Crystal, Space group, Theory, Result
Pd5InTe, P4/mmm, r2SCAN, energy above hull 2 meV/atom; cohesive energy 4.04 eV/atom; states at Fermi level 0.40 per eV per atom; unenhanced Sommerfeld coefficient 6.65 mJ/(mol K²); density 10.47 g/cm³; formation energy with spin-orbit coupling -0.433 eV/atom
Sc5Co2Cu, I4/mcm, r2SCAN, energy above hull 72 meV/atom; cohesive energy 4.34 eV/atom; states at Fermi level 0.83 per eV per atom; unenhanced Sommerfeld coefficient 15.68 mJ/(mol K²); density 4.61 g/cm³
Zr2RuSi2, C2/m, r2SCAN, energy above hull 19 meV/atom; cohesive energy 6.37 eV/atom; states at Fermi level 0.40 per eV per atom; unenhanced Sommerfeld coefficient 4.75 mJ/(mol K²); density 6.65 g/cm³
LaYNi2, Pmc21, r2SCAN, energy above hull 21 meV/atom; cohesive energy 4.64 eV/atom; states at Fermi level 0.66 per eV per atom; unenhanced Sommerfeld coefficient 6.20 mJ/(mol K²); density 6.75 g/cm³
Ba3CaPt8, R3m, r2SCAN, energy above hull 22 meV/atom; cohesive energy 5.35 eV/atom; states at Fermi level 0.54 per eV per atom; unenhanced Sommerfeld coefficient 15.4 mJ/(mol K²); density 13.5 g/cm³; formation energy with spin-orbit coupling -0.839 eV/atom
Y3PdCu2, P4/mmm, r2SCAN, energy above hull 34 meV/atom; cohesive energy 4.48 eV/atom; states at Fermi level 0.68 per eV per atom; unenhanced Sommerfeld coefficient 9.66 mJ/(mol K²); density 6.60 g/cm³
Gd7Rh3, P63mc, r2SCAN, energy above hull 0.0 meV/atom; cohesive energy 5.01 eV/atom; states at Fermi level 0.78 per eV per atom; unenhanced Sommerfeld coefficient 18.4 mJ/(mol K²); density 8.88 g/cm³
Y4SnBiN, Cmcm, r2SCAN+rVV10, energy above hull 80 meV/atom; cohesive energy 5.20 eV/atom; states at Fermi level 0.41 per eV per atom; unenhanced Sommerfeld coefficient 6.86 mJ/(mol K²); density 6.61 g/cm³; formation energy with spin-orbit coupling -1.164 eV/atom
Zr4RuN2, Cmcm, r2SCAN, energy above hull 54 meV/atom; cohesive energy 6.82 eV/atom; states at Fermi level 0.48 per eV per atom; unenhanced Sommerfeld coefficient 7.84 mJ/(mol K²); density 7.54 g/cm³
Ca3Y3MgTe8, R-3m, r2SCAN+rVV10, energy above hull 40 meV/atom; cohesive energy 4.42 eV/atom; states at Fermi level 0.23 per eV per atom; unenhanced Sommerfeld coefficient 8.1 mJ/(mol K²); density 4.98 g/cm³; formation energy with spin-orbit coupling -1.643 eV/atom
CaRh2GaGe, I4mm, r2SCAN, energy above hull 0.0 meV/atom; cohesive energy 4.77 eV/atom; states at Fermi level 0.39 per eV per atom; unenhanced Sommerfeld coefficient 4.55 mJ/(mol K²); density 7.17 g/cm³
La2Ni4AlP3, P-4m2, r2SCAN, energy above hull 101 meV/atom; cohesive energy 5.00 eV/atom; states at Fermi level 0.46 per eV per atom; unenhanced Sommerfeld coefficient 10.9 mJ/(mol K²); density 6.72 g/cm³